When MnCoNiF6 [P42nm] is calculated with r²SCAN+U, the elastic tensor component C11 is 127 GPa, the elastic tensor component C12 is 106 GPa, the elastic tensor component C13 is 89.0 GPa, the elastic tensor component C33 is 194 GPa, the elastic tensor component C44 is 35.6 GPa and the elastic tensor component C66 is 88.2 GPa.